Crystal	Symmetry	experimental value	Theory	Remark	Result
gallium-germanium-tellurium-sulfur glass (8 at.% Ga, 9 at.% Ge, 36.5 at.% Te and 46.5 at.% S)	-	-	a learned potential	-	dens. 4.089 g/cm³; atomic density 33.453 atoms/nm³; mean coordination number ⟨r⟩ 2.435
GeMoO4	I41md	-	r2SCANh	-	crystallographic density Dx 6.26 g/cm³; energy above the lowest-energy combination of other phases 59 meV per atom
strontium cobalt oxide Sr3Co2O6	C2/m	-	r2SCAN+U	-	crystallographic density Dx 5.29 g/cm³
niobium oxide Nb3O	R-3c	-	DFT-r2SCAN	-	crystallographic density Dx 8.23 g/cm³; energy above the lowest-energy combination of other phases 140 meV per atom; DOS at the Fermi level 0.62 per eV per atom
CoOF	P21/m	-	r2SCAN+U+rVV10	-	crystallographic density Dx 5.15 g/cm³; energy above the lowest-energy combination of other phases 250 meV per atom
NiGeTeO6	P-31c	-	r2SCAN+U	-	crystallographic density Dx 6.19 g/cm³; energy above the lowest-energy combination of other phases 18 meV per atom
Cu9Hg2Ge	P4/mmm	-	DFT-r2SCAN	-	crystallographic density Dx 10.89 g/cm³; mean nearest-neighbour (NN) spacing 2.616 Å; lattice parameter along the a axis 3.793 Å; unit cell dimension c 11.09 Å; avg. NN distance at the Hg site (12 neighbors) 2.693 Å
Co5Ir intermetallic	Amm2	-	DFT-r2SCAN	-	crystallographic density Dx 11.8 g/cm³
Sr2LuSbO6	C2/m	Sr2LuSbO6 (cubic, Fm-3m): density 6.9 g/cm³	DFT-r2SCAN	-	crystallographic density Dx 6.859 g/cm³; mean nearest-neighbour (NN) spacing 2.112 Å; lattice parameter along the a axis 9.984 Å; cell parameter along the b axis 5.789 Å; unit cell dimension c 5.825 Å; interaxial angle β in the conventional cell 125.2 degrees
KAcO2	R-3m	-	DFT-r2SCAN	-	crystallographic density Dx 6.14 g/cm³; energy above the lowest-energy combination of other phases -88 meV per atom; atomisation energy per atom 5.29 eV atom⁻¹
Ca3AsP2	P-62m	-	r2SCAN+rVV10	-	crystallographic density Dx 2.89 g/cm³; energy above the lowest-energy combination of other phases 10 meV per atom; atomisation energy per atom 4.08 eV atom⁻¹
YTeBr	Pnma	-	r2SCAN+rVV10	-	crystallographic density Dx 5.24 g/cm³; atomisation energy per atom 4.57 eV atom⁻¹
hafnium titanium aluminum boride HfTi2AlB	P4/mmm	-	DFT-r2SCAN	-	crystallographic density Dx 6.270 g/cm³; mean nearest-neighbour (NN) spacing 2.342 Å; lattice parameter along the a axis 4.289 Å; unit cell dimension c 4.492 Å; avg. NN distance at the Al site (12 neighbors) 3.081 Å
SrRh2H7	I4/mmm	-	DFT-r2SCAN	-	crystallographic density Dx 4.92 g/cm³; energy above the lowest-energy combination of other phases 191 meV per atom; atomisation energy per atom 3.09 eV atom⁻¹; DOS at the Fermi level 0.14 per eV per atom
non-crystalline tungsten-zirconium (71 at.% W and 29 at.% Zr)	-	-	DFT-r2SCAN	a learned potential made the glass; some cells are partly ordered	mass density ρm 14.2 g/cm³
tantalum manganese iron silicide TaMnFeSi	F-43m	-	DFT-r2SCAN	-	crystallographic density Dx 10.92 g/cm³; atomisation energy per atom 5.44 eV atom⁻¹